BAl₃Sb₂As₂ in Amm2, orthorhombic | PBE | unit cell volume 382.5 Å³ | number of formula units Z 2
Pt₆Ti₂B in Fm3̄m, cubic | PBEsol | cell volume V 520.2 Å³ | number of atoms in the cell 36
TiCrH₅ in Immm, orthorhombic | r2SCAN | unit cell volume (14 atoms) 128.4 Å³ | volume per atom 9.174 Å³
wurtzite-stannite CdCu₂GeS₄ in Pmn2₁, orthorhombic | RPBE | volume of the conventional unit cell 339.2 Å³ | number of formula units Z 2
MgSiSbAs in I2₁2₁2₁, orthorhombic | r2SCAN | unit cell volume 426.1 Å³ | number of formula units Z 4
NaRb₂TeH in P4/mmm, tetragonal | PBEsol | volume of the conventional unit cell 151.7 Å³ | number of atoms in the cell 5
Ag2HgS2 in P21/c | r2SCAN+rVV10 | cell volume 229.6 Å³ | number of formula units Z 2 | volume per atom 22.96 Å³
NiCo₃Mn₃Li₂Ge₃ in Imm2, orthorhombic | r2SCAN | unit cell volume (Z = 2) 284.6 Å³
ZrMg₂O₄ in C2/m, monoclinic | SCAN | cell volume 179.3 Å³ | number of formula units Z 2 | volume per atom 12.81 Å³
Mn₃Ru₅ in I4/mmm, tetragonal | PBEsol (remark: not the ground state) | volume of the conventional unit cell 199.6 Å³ | number of atoms in the cell 16
Al₂Ag₆Ni₃Ir in P3m1, trigonal | PET-OMat-S (machine-learned potential) | volume of the conventional unit cell (12 atoms) 182.8 Å³ | volume per atom 15.23 Å³
LaYS3 in Pnma | r2SCAN+rVV10 | unit cell volume 501.0 Å³ | number of atoms in the cell 20